Formula & Theory & Remark & Computed bandgap energy with band tails included [eV] \\
\hline
a-AlSiMgOx (Al:Si:Mg = 71:20:9) & HSE06 hybrid DFT & a learned potential made the glass & 5.33 \\
a-SiMgOx (Si:Mg = 60:40) & HSE06 hybrid DFT & a learned potential made the glass & 5.636 \\